{"formula": "Bi4GeTe7", "sg": "No. 164", "xc": "vdW-DF-cx", "cell volume (Z = 1) [Å³]": 390.6}
{"formula": "Cu2HfTe3", "sg": "C2/m", "xc": "DFT-r2SCAN", "conventional cell volume [Å³]": 602.2, "number of formula units Z": 4}
{"formula": "spinel Hf3N4", "xc": "DFT-PBEsol", "cell volume V [Å³]": 725.2, "number of formula units Z": 8}
{"formula": "RhPt", "sg": "No. 166", "xc": "RPBE", "volume of the conventional unit cell (hexagonal axes) [Å³]": 91.08, "number of formula units Z": 3}
{"formula": "FeB2", "sg": "No. 191", "xc": "OFR2", "volume of the unit cell [Å³]": 21.45, "number of formula units Z": 1, "volume per atom [Å³]": 7.151}
{"formula": "Os2SiGe", "sg": "No. 4", "xc": "DFT-HSE06", "cell volume [Å³]": 112.0, "number of atoms in the cell": 8, "volume per atom [Å³]": 13.99}
{"formula": "SrAu2F8", "sg": "No. 58", "xc": "DFT-r2SCAN", "conventional cell volume (22 atoms) [Å³]": 368.1}
{"formula": "Pb3Cd2S3Se2", "sg": "No. 160", "xc": "PET-OMat-S (machine-learned potential)", "volume of the unit cell (hexagonal axes, 30 atoms) [Å³]": 767.1, "volume per atom [Å³]": 25.57}
{"formula": "InGaO3", "sg": "No. 161", "xc": "SevenNet-0 (machine-learned potential)", "cell volume (hexagonal axes) [Å³]": 345.5, "number of formula units Z": 6}
{"formula": "GaAlPAs", "sg": "P3m1", "xc": "BEEF-vdW", "unit cell volume [Å³]": 89.42, "number of formula units Z": 1, "volume per atom [Å³]": 22.35}
{"formula": "NaCl-type CuCl", "xc": "DFT-PBEsol", "unit cell volume (8 atoms) [Å³]": 124.9, "volume per atom [Å³]": 15.62}
{"formula": "BaLaAu2Sn2", "sg": "No. 12", "xc": "DFT-HSE06", "volume of the conventional unit cell (Z = 2) [Å³]": 344.4}
{"formula": "CdHg5Se6", "sg": "No. 6", "xc": "Stillinger-Weber (force field)", "cell volume V [Å³]": 336.9, "number of formula units Z": 1}
{"formula": "Al2B2AsP3", "sg": "Pm", "xc": "AM05", "volume of the unit cell [Å³]": 129.2, "number of formula units Z": 1}
{"formula": "Hf3NH4", "sg": "No. 166", "xc": "DFT-PBEsol", "unit-cell volume (hexagonal axes, 24 atoms) [Å³]": 220.8}
{"formula": "Ti3Sb", "sg": "Pm-3n", "xc": "DFT-PBEsol", "unit-cell volume [Å³]": 136.8, "number of atoms in the cell": 8}
{"formula": "Ta2NbCN2", "sg": "No. 38", "xc": "PET-OMat-S (machine-learned potential)", "cell volume V [Å³]": 141.3, "number of atoms in the cell": 12, "volume per atom [Å³]": 11.77}
{"formula": "Ti5NbTe8", "sg": "No. 6", "xc": "DFT-PBEsol", "unit cell volume [Å³]": 321.3, "number of formula units Z": 1, "volume per atom [Å³]": 22.95}
{"formula": "ScTaC", "sg": "Pmmn", "xc": "DFT-r2SCAN", "unit cell volume (Z = 2) [Å³]": 92.64, "volume per atom [Å³]": 15.44}
{"formula": "RbSrCl3", "sg": "Pm-3m", "xc": "DFT-r2SCAN", "cell volume V (Z = 1) [Å³]": 180.0}
{"formula": "CoAl2", "sg": "P-62m", "xc": "r2SCAN+rVV10", "conventional cell volume (9 atoms) [Å³]": 114.2}
{"formula": "Ti8Cr", "sg": "No. 139", "xc": "DFT-PBEsol", "unit-cell volume [Å³]": 286.7, "number of atoms in the cell": 18, "volume per atom [Å³]": 15.93}
{"formula": "SrCaAu2Sn2", "sg": "P-3m1", "xc": "PET-OMat-S (machine-learned potential)", "unit-cell volume [Å³]": 156.2, "number of formula units Z": 1}
{"formula": "MoSi2-type AlAu2", "xc": "EAM (force field)", "cell volume [Å³]": 104.2, "number of formula units Z": 2}